Simulation summary

| crystal | symmetry | functional | total spin moment per formula unit [μB] |
|---|---|---|---|
| zirconium diarsenide | No. 164 | r²SCAN | 0.00 |